Simulation summary

Calculations on Li3Sc2PuSe6 in C2/m with r2SCAN meta-GGA yield a unit cell volume (24 atoms) of 525.8 Å³.
With HSE06 hybrid DFT, we obtain for Pb4CdSe2Te3 in I4mm a unit cell volume of 627.7 Å³ and a number of formula units Z of 2.
Calculations on Mn4Rh3Te4 in Amm2 with r²SCAN+rVV10 yield a unit cell volume of 444.2 Å³ and a number of atoms in the cell of 22.
Calculations on Ba4GaAs4 in P4_2/nmc with r²SCAN+rVV10 yield a unit cell volume (18 atoms) of 601.0 Å³ and a volume per atom of 33.39 Å³.
Calculations on NiCu2 in I4/mmm with HSE06 hybrid DFT yield a unit cell volume (6 atoms) of 68.20 Å³ and a volume per atom of 11.37 Å³.
Calculations on cubic elpasolite Rb2KVF6 with PET-OMat-S (machine-learned potential) yield a unit cell volume (40 atoms) of 743.3 Å³.
With GGA-PBE, we obtain for B3 AlSb a unit cell volume (8 atoms) of 242.0 Å³.
With r²SCAN+rVV10, we obtain for Ca2Ti2O5S in Amm2 a unit cell volume (Z = 2) of 276.5 Å³ and a volume per atom of 13.83 Å³.
With DFT-LDA, we obtain for YHf2B6 in P6/mmm a unit cell volume (9 atoms) of 91.48 Å³.
With DFT-LDA, we obtain for Y2SeS2 in C2/c a unit cell volume (20 atoms) of 505.3 Å³.
Calculations on TaW2Ge6 in C222 with r²SCAN+SOC yield a unit cell volume of 276.9 Å³ and a number of formula units Z of 2.
Calculations on ordered Ba1.5Sr1.5Pd2 in Amm2 with r2SCAN meta-GGA yield a unit cell volume of 648.2 Å³ and a number of atoms in the cell of 20.
Calculations on black dioptase (CuSiO3) with r²SCAN+U yield a unit cell volume (hexagonal axes) of 1405 Å³, a number of atoms in the cell of 90 and a volume per atom of 15.61 Å³.
Calculations on Pb5Ge11 in P3m1 with GGA-PBEsol yield a unit cell volume (16 atoms) of 448.2 Å³.
With MACE-MPA-0 (machine-learned potential), we obtain for Li8BaSrB4O12 in Cmmm a unit cell volume of 599.9 Å³ and a number of formula units Z of 2.
Calculations on CuCo2Te4 in Fd-3m with MACE-MPA-0 (machine-learned potential) yield a unit cell volume of 1241 Å³, a number of formula units Z of 8 and a volume per atom of 22.15 Å³.
Calculations on CuScTeS in P21/m with r2SCAN meta-GGA yield a unit cell volume (8 atoms) of 189.0 Å³.
With r2SCAN meta-GGA, we obtain for Al2B2P3N in P3m1 a unit cell volume of 106.5 Å³, a number of formula units Z of 1 and a volume per atom of 13.31 Å³.
With GGA-PBEsol, we obtain for IrAg7 in Fm-3m a unit cell volume of 518.1 Å³ and a number of atoms in the cell of 32.
Calculations on LaBi2O4Cl in P4/mmm with r²SCAN+rVV10 yield a unit cell volume (8 atoms) of 140.6 Å³.
With DFT-LDA, we obtain for AlGa3O6 in Cm a unit cell volume of 204.7 Å³ and a number of formula units Z of 2.
With B3LYP, we obtain for PbCl2-type ThS2 a unit cell volume of 282.7 Å³ and a number of atoms in the cell of 12.
Calculations on Sr2CdUO6 in P21/c with r2SCAN meta-GGA yield a unit cell volume (Z = 2) of 300.2 Å³.
With r2SCAN meta-GGA, we obtain for Gd3(BO3)S3 in P-1 a unit cell volume of 338.8 Å³ and a number of formula units Z of 2.